DFT results

| Formula | Space group | Case | Method | Electronic heat capacity coefficient [mJ/(mol K²)] |
|---|---|---|---|---|
| HfTiRh6 | P4/mmm | +1.2% biaxial strain in the (001) plane | PBEsol+DMFT | 20.600 |
| YZr2Rh | P4mm | - | PBEsol+DMFT | 12.412 |
| Ba2NiO4 | Fmmm | - | PBEsol+DMFT | 5.271 |
| tetragonal CoIrSrSi2 | I-4m2, tetragonal | - | PBEsol+DMFT | 4.590 |